Computed values

With r2SCAN, we obtain for orthorhombic Cr3Ti3V2 (space group Immm, No. 71) a volume of the unit cell (Z = 2) of 220.9 Å³.
Calculations on rhombohedral HfO6Pb2Zr (space group R-3, No. 148) with PBEsol yield a unit cell volume (hexagonal axes) of 415.2 Å³ and a number of formula units Z of 3.
Calculations on rhombohedral Co3Fe14Lu2 (space group R-3m, No. 166) with r2SCAN yield a unit cell volume (hexagonal axes) of 759.8 Å³, a number of atoms in the cell of 57 and a volume per atom of 13.33 Å³.
Calculations on cubic LiRh2Sn (space group F-43m, No. 216) with r2SCAN yield a unit cell volume (Z = 4) of 239.5 Å³ and a volume per atom of 14.97 Å³.
With MACE-MPA-0 (machine-learned potential), we obtain for orthorhombic GeNi5 (space group Cmme, No. 67) a cell volume V (Z = 4) of 269.6 Å³.
Calculations on rhombohedral Ni3S2 with PBEsol yield a volume of the unit cell (hexagonal axes) of 192.5 Å³ and a number of formula units Z of 3.
Calculations on tetragonal I2LiTl (space group P4/mmm, No. 123) with PBEsol yield a volume of the conventional unit cell (Z = 1) of 126.3 Å³.
Calculations on simple cubic Bi with PET-OMat-S (machine-learned potential) yield a unit cell volume of 35.29 Å³ and a number of atoms in the cell of 1.
Calculations on tetragonal B2CeCo2N (space group I4/mmm, No. 139) with PBE yield a unit cell volume (Z = 2) of 128.3 Å³.
With PBEsol, we obtain for orthorhombic GeSb2SeTe3 (space group Imm2, No. 44) a unit-cell volume (Z = 2) of 417.6 Å³.
With PET-OMAD-S (machine-learned potential), we obtain for Cd2SeTe (space group P3m1) a volume of the conventional unit cell of 124.6 Å³ and a number of formula units Z of 1.
Calculations on trigonal Mn5O6Sr (space group P31m, No. 157) with PBE+U yield a cell volume (Z = 1) of 179.9 Å³ and a volume per atom of 14.99 Å³.